First-principles data

crystal	space group	theory	remark	unit cell volume (Z = 2) [Å³]
monoclinic InAsS	No. 11	vdW-DF2	doubtful: it relaxed to a cell whose proportions differ from the given one's by over 8%	163.1